DFT results

r²SCAN+D3(BJ)-ATM predicts that trigonal InGeTe3 (space group No. 162) has a computed band gap of 0.81 eV.
vdW-DF3-opt1 predicts that the (100) surface of LiZnPO4 (space group I-4) (11.8 Å film) has a surface ionization energy of 7.80 eV.
DFT-PBEsol gives cubic PdNiIn2 (space group No. 225) an elastic Debye temperature of 244.2 K.
r²SCAN+rVV10 gives orthorhombic Cs2LiGaBi2 (space group No. 72) a nearest neighbours (Ga–Bi) of 2.83 Å, a nearest neighbours (Li–Bi) of 3.03 Å and a nearest neighbours (Cs–Bi) of 3.77 Å.
the study of adsorption in HSE06 (starting from r²SCAN+rVV10's structures) predicts that the (101) orthorhombic BaHfSe3 surface (space group No. 62) has an adsorption energy of CO by HSE06 of -0.19 eV.
DFT-r2SCAN gives Cs3O(NO2) (space group I4cm) an energy above hull of 11 meV/atom, a cohesive energy of 3.23 eV/atom and a density of 4.17 g/cm³.
r²SCAN+rVV10 gives orthorhombic LiAgPbBr4 (space group No. 74) a nearest neighbours (Ag–Br) of 2.63 Å, a nearest neighbours (Li–Br) of 2.75 Å and a nearest neighbours (Pb–Br) of 3.00 Å.
DFT-PBEsol predicts that orthorhombic ordered Cd0.5Mg0.5S0.25Te0.5Se0.25 (space group No. 38) (remark: doubtful) has a mean electronic relative permittivity of 6.422 and a long-wavelength refractive index (mean over directions) of 2.534.
DFT-r2SCAN predicts that rhombohedral AuSn2P (space group No. 166) has a resistivity times mean free path along worst axis of 12.6 ×10⁻¹⁶ Ω m².
DFT-HSE06 predicts that the oxygen self-interstitial in triclinic ordered Ga1.5Al0.5O3 (space group No. 2) has a transition level above valence band (+1/0) of 1.19 eV, a transition level below conduction band (+1/0) of 3.44 eV, a transition level above valence band (0/-2) of 3.28 eV and a transition level below conduction band (0/-2) of 1.35 eV.
DFT-r2SCAN gives hexagonal Sc2PBi (space group No. 194) (P = 1 GPa) a lattice constant a of 3.904 Å, a lattice constant c of 13.55 Å, a density of 6.127 g/cm³, a mean distance to the nearest neighbour of 2.746 Å, a shortest distance from Bi to its first shell of neighbours of 2.990 Å and a longest distance from Bi to its first shell of neighbours of 2.990 Å.
r²SCAN+rVV10 shifted to the HSE06 gap gives monoclinic PbSnBr4 (space group No. 10) a refractive index at 589 nm (along a) of 2.33, a refractive index at 589 nm (along b) of 2.42 and a refractive index at 589 nm (along c) of 2.42.
DFT-HSE06 gives trigonal VPtS3Te (space group No. 156) (fixed SnPtS3Te cell) a net magnetic moment of 0.23 μB per atom.
PBEsol+DMFT at 600 K with a fixed double counting predicts that orthorhombic LaNi5P3 (space group No. 63) has a magnetic ions' share of the states at the poorer edge of the gap by DMFT, taken as 0 if there is no gap or a wide band sets it of 0.00 %.
DFT-r2SCAN predicts that monoclinic Ca2Pt2Zn3Ga (space group No. 8) has an elastic constant (C44) of 43.4 GPa, an elastic constant (C55) of 24.2 GPa, an elastic constant (C66) of 27.7 GPa, an elastic constant (C15) of 3.0 GPa, an elastic constant (C25) of 5.7 GPa and an elastic constant (C35) of 4.7 GPa.
DFT-r2SCAN gives orthorhombic Ag2In3Bi (space group No. 42) a density of states within about 0.2 eV of the Fermi level of 0.415 states/eV per atom.
HSE06 with spin–orbit coupling predicts that electrons in chalcopyrite GaAlAs2 (space group I-42d) has a highest power factor over relaxation time (300 K) of 18 ×10¹⁰ W/(m K² s), a highest power factor over relaxation time (600 K) of 62 ×10¹⁰ W/(m K² s) and a highest power factor over relaxation time (900 K) of 120 ×10¹⁰ W/(m K² s).
PET-MAD-S 1.6 (machine-learned potential) gives the (11-20) surface of SnC (space group R-3m) (5.3 Å film) a surface energy of 0.60 J/m².
r²SCAN with spin–orbit coupling gives orthorhombic LaOS (space group No. 64) a undoped Seebeck coefficient (900 K) of -88 μV/K.
revTPSS gives tetragonal BaAuSn3 (space group No. 107) ((001) in-plane biaxial strain of -2%) a density of states within about 0.2 eV of the Fermi level of 0.244 states/eV per atom.
r²SCAN+rVV10 gives tetragonal Ba2TeSe2 (space group No. 139) (remark: without LO-TO splitting) a highest zone-center phonon frequency of 169 cm⁻¹.
AMSET without the carriers' screening of phonons (r²SCAN's bands fitted to HSE06's, with spin-orbit coupling) predicts that CdZnO2 (space group P3m1) has a mobility of holes at 600 K by AMSET of 3 cm²/(V s), a peak power factor with holes at 600 K by AMSET of 8.3 μW/(cm K²), a Seebeck coefficient with 10¹⁹ holes per cm³ at 600 K by AMSET of 524 μV/K, a peak figure of merit with holes at 600 K for an assumed lattice of 0.36, a mobility of holes at 600 K by AMSET along the second-best axis of 3 cm²/(V s) and a rate at which polar phonons scatter holes in the pure crystal at 600 K of 250.1 per ps.
r²SCAN with HSE06 band edges gives substitutional aluminum on the carbon site in 8H-carborundum (Wyck. 2b, frac. coords. 1/3 2/3 0.22) (remark: further charges may be stable) a unpaired electrons (charge +2) of 1, a unpaired electrons (charge +1) of 0.00, a unpaired electrons (charge 0) of 1 and a unpaired electrons (charge -1) of 0.00.
DFT-r2SCAN gives rhombohedral barium aluminum tantalate (Ba2AlTaO6) (space group No. 166) a rms displacement along one axis at 298 K (Ba) of 0.079 Å, a rms displacement along one axis at 298 K (Al) of 0.066 Å, a rms displacement along one axis at 298 K (Ta) of 0.057 Å and a rms displacement along one axis at 298 K (O) of 0.079 Å.